Calculated properties

Mg3ZnO4 (space group P-6m2) was studied in rigid-ion Morse (force field), where its unit cell volume equals 89.25 Å³ and its number of formula units Z equals 1.
Rb3NaAu2Bi2 (space group Pm) was studied in PBEsol, where its volume of the conventional unit cell (8 atoms) equals 281.6 Å³.
Within HSE06, CaZn3O4 (space group I-42m) is found to have a unit-cell volume of 209.4 Å³ and a number of atoms in the cell of 16.
Li2HgPb (space group P63/mmc) was studied in PBEsol, where its cell volume (Z = 2) equals 182.8 Å³.
Within MACE-MPA-0 (machine-learned potential), LaCoIn5 (space group P4/mmm) is found to have a cell volume V of 167.1 Å³ and a number of formula units Z of 1.
Within MACE-MPA-0 (machine-learned potential), BaSrZrTiO6 (space group Pmmm) is found to have a cell volume V of 138.6 Å³ and a number of formula units Z of 1.
MgSbF5 (space group P21/c) was studied in r2SCAN+rVV10, where its volume of the conventional unit cell equals 374.9 Å³, its number of formula units Z equals 4 and its volume per atom equals 13.39 Å³.
Within HSE06, Fr9Bi2Sb (space group Immm) is found to have a unit cell volume (Z = 2) of 1316 Å³.
Within SevenNet-l3i5 (machine-learned potential), HgMnSi (space group F-43m) (remark: not the ground state) is found to have a unit cell volume (12 atoms) of 245.7 Å³.
Within PBEsol, RbGaSeTe (space group Fmmm) is found to have a volume of the conventional unit cell (32 atoms) of 973.5 Å³.
Within GFN1-xTB (tight binding), white tin (Sn) is found to have a cell volume V (4 atoms) of 88.94 Å³.
Within PET-OMat-S+D3(BJ) (machine-learned potential), In3P2As (space group Cc) is found to have a cell volume of 636.5 Å³ and a number of atoms in the cell of 24.